First-principles data

InSbSe₄ in P2/m, #10, n-type carriers | r2SCAN + SOC (remark: The undoped crystal's own electrons and holes change the coefficient by 10 μV/K or more up to 10²⁰ per cm³ at 300 K, up to 10²⁰ at 600 K and up to 10²⁰ at 900 K, and the second set's often at heavier doping and lower temperature too. Those values, of which some even have their sign reversed, hang on the overlap, and on giving electrons and holes the same relaxation time. r2SCAN can close a real gap. HSE06 gives these bands a gap of 0.11 eV) | S (600 K, doping 1e+18 cm⁻³): 6 uV/K | S (600 K, doping 1e+19 cm⁻³): 4 uV/K | S (600 K, doping 1e+20 cm⁻³): -11 uV/K | S (600 K, doping 1e+21 cm⁻³): -48 uV/K
P21/c MoO2(10-1) on F-43m CuCl(110) | r2SCAN+rVV10 | shortest interatomic distance across the interface: 1.89 Å | interfacial dipole: 1.23 eV
CeVSbO6 in P-31c | r2SCAN+U | K/G: 2.78 | longitudinal speed of sound: 6.48 km/s | transverse speed of sound: 3.20 km/s | mean sound velocity vm: 3.59 km/s | ΘD: 457 K | theoretical minimum κL: 1.3 W/(m K)
V₈Rh in I4/mmm, #139 | r2SCAN | Drude plasma energy ħΩ_p: 5.11 eV | vF,rms: 3.39 ×10⁵ m/s | resistivity–mean free path product (ρλ): 7.22 ×10⁻¹⁶ Ω m² | lowest plasma frequency ωp: 4.34 eV | largest principal value of ωp: 6.39 eV | ρ0λ along the best axis: 4.49 ×10⁻¹⁶ Ω m²
Fe₁₅GaGe₄ in P4/mmm, #123 | r2SCAN | Drude plasma energy ħΩ_p: 4.21 eV | vF,rms: 4.69 ×10⁵ m/s | resistivity–mean free path product (ρλ): 14.5 ×10⁻¹⁶ Ω m² | lowest plasma frequency ωp: 3.86 eV | largest principal value of ωp: 4.37 eV | ρ0λ along the best axis: 13.5 ×10⁻¹⁶ Ω m²
V₅Co₈ in R3̄m, #166 | r2SCAN | orbital-resolved DOS at EF for V 3d (eV⁻¹ per V atom): 0.74 | orbital-resolved DOS at EF for Co 3d (eV⁻¹ per Co atom): 0.64
PbNpF₆ in Fm3̄m, #225 | r2SCAN+U | net spin moment: 0.4 Bohr magnetons per atom
CaCu₂P₂ in I4/mmm, #139, (101)-oriented surface, terminated by a half-occupied layer of Ca, with Cu beneath | r2SCAN | surface energy γ: 0.9 J/m2